First-principles data

crystal	case	functional	calculated energy band gap [eV]
γ-CuTi-type AgZr	at 6 GPa	r²SCAN	0.00